First-principles data

Calculations on Cl12 Np2 Tl5 (space group No. 1) with r2SCAN+U yield a net spin moment μ_S from a spin-orbit calculation of 6.75 μB per formula unit.
With PET-OMat-S (machine-learned potential), we obtain for C7 Ge2 Sn3 (space group No. 156) an elastic stiffness constant C11 of -325.3 GPa, an elastic stiffness constant C12 of 641.7 GPa, an elastic stiffness constant C13 of 52.26 GPa, an elastic stiffness constant C33 of 347.6 GPa and an elastic stiffness constant C44 of -15.47 GPa.
Calculations on tetragonal PtS (shear strain of +1.5% between the [110] and [001] directions) with PET-MAD-S 1.6 (machine-learned potential) yield a lowest q = 0 optical phonon frequency ν_opt (minus sign if imaginary) of 106.9 cm^-1.
With r²SCAN, we obtain for Zr2TaB6 (space group P6/mmm) a magnetic moment per atom of 0.00 μB/atom.
With r2SCAN+rVV10, we obtain for Al1 Ba2 Cr1 Te5 (space group No. 36) an electric field gradient V_zz at Al of -1.32 ×10²¹ V/m², a η_Q(Al) of 0.42, an Al NQCC (absolute value) of 4.67 MHz, a highest Al NQR frequency of 1.36 MHz, an electric field gradient V_zz at Cr of -0.56 ×10²¹ V/m² and a η_Q(Cr) of 0.95.
With DD-r2SCANH, we obtain for As1 S1 Si1 (space group No. 2) (-1.2% [100] uniaxial strain) a theoretical band gap of 2.36 eV.
With r²SCAN, we obtain for Er1 Zn3 (space group No. 62) a K_0 of 85 GPa.
Calculations on the TiNBr/In2Se3-oct vdW heterojunction with HSE06 with r2SCAN's spin-orbit shift yield a theoretical energy gap of In2Se3-oct of 1.50 eV and a theoretical energy gap of TiNBr of 1.60 eV.
With PBEsol+DMFT, we obtain for La2 Ni1 O6 V1 (space group No. 148) ((0001) plane strained biaxially by -1%) (remark: not the ground state) a largest screened d-shell local moment in the paramagnetic phase of 1.831 μ_B and a highest instantaneous on-site magnetic moment of the d electrons of 1.886 μ_B.
Calculations on Al2 Mg1 O6 Sn1 (space group No. 146) with r²SCAN yield an ε(0) of 10.6.
With r2SCAN with HSE06 band edges, we obtain for a vacant O site in O5 Ta1 V1 (space group No. 14) (at (0.01, 0.52, 0.26) on a 4e lattice site) (remark: further charges may be stable) an emission FWHM at 300 K for hole capture in charge state +1 of 0.76 eV.
With r2SCAN with HSE06 band edges, we obtain for B-site C in B14 Ca1 Mg1 (space group No. 74) (Wyckoff site 8h, x = 0, y = 0.14, z = 0.38, growth conditions giving the lowest defect formation energy) a ΔE_f(q = +1) with the Fermi energy at the VBM of 0.44 eV and a ΔE_f(q = 0) with the Fermi energy at the VBM of 2.18 eV.
Calculations on Br7 Cl1 Pu3 (space group No. 156) with r2SCAN+rVV10 yield a mean net atomic charge of Pu from Bader analysis of 1.81 e, a mean net atomic charge of Br from Bader analysis of -0.67 e and a mean net atomic charge of Cl from Bader analysis of -0.73 e.
With r²SCAN, we obtain for TlNiAsO4 (space group R-3) a theoretical density of 6.18 g/cm3, an E_hull (compound itself excluded from the hull) of -14 meV/atom and an energy of cohesion of 4.28 eV per atom.
Calculations on melt-quenched amorphous Ge25Te37Se38 with r2SCAN+rVV10 (remark: a learned potential made the glass) yield an ε_s of 15.5.
Calculations on the 99Ru Mössbauer spectrum of Ti2RuIn (space group P4/mmm) with r²SCAN yield a Ru isomer shift relative to Ru metal of 0.14 mm/s, a nuclear quadrupole coupling constant of ruthenium of 0.51 mm/s, an electric field gradient V_zz at Ru of 6.55 ×10²¹ V/m² and a η_Q(Ru) of 0.00.
With r2SCAN+U shifted to the HSE06 gap, we obtain for B2 O6 Sr1 U1 (space group No. 148) a refractive index in the long-wavelength limit of 1.76, an optical permittivity ε_opt of 3.08, a refractive index at a wavelength of 589 nm of 1.78, an optical birefringence (λ → ∞) of 0.070, a Δn at 589 nm of 0.075 and an Abbe value of 47.
With r2SCAN+D3(BJ)-ATM, we obtain for ordered Cd0.6Zn0.4Te (space group No. 44) an E_form of -0.53 eV per atom.
Calculations on Ta on Zr's site next to Y on Zr's site in monoclinic ZrO2 (space group P21/c) with HSE06 yield a total magnetic moment in charge state +1 of 1 μ_B, a total magnetic moment in charge state 0 of 0 μ_B and a total magnetic moment in charge state -1 of 1 μ_B.
Calculations on H1 O1 Se1 Y1 (space group No. 11) ((001) plane strained biaxially by -3%) with HSE06 (remark: without LO-TO splitting) yield a top zone-centre optical mode of 3707 cm^-1.
Calculations on Pt1 Sc1 Y1 Zn1 (space group No. 216) with r²SCAN yield an E_form of -0.83 eV per atom.
With G₀W₀@r2SCAN, we obtain for C1 N3 Ti4 (space group No. 166) an inelastic lifetime τ of 2 eV electrons in the G0W0 approximation of 3.6 fs, a hot-electron inelastic mean free path at 2 eV calculated with G0W0 of 0.8 nm, a hot-electron inelastic mean free path at 5 eV calculated with G0W0 of 0.3 nm, a τ_h at 2 eV (G₀W₀) of 10.8 fs and an inelastic mean free path (IMFP) of 2 eV holes from G₀W₀ of 5.7 nm.
Calculations on an electron trapped by its own lattice distortion in Ba1 F7 P1 (space group No. 2) with r²SCAN yield a polaron self-trapping energy of 2.58 eV, an E_c − E_t of 6.61 eV, a lattice distortion energy of 4.03 eV and a hopping energy barrier E_hop of 1.93 eV.
With mBEEF, we obtain for neutral Nb on the Mo site (site 3 of 3) in ordered Ta0.5Nb0.5Mo3 (space group No. 123) (32-site supercell) a DOS within ~0.4 eV of E_F of 0.532 states/eV per atom.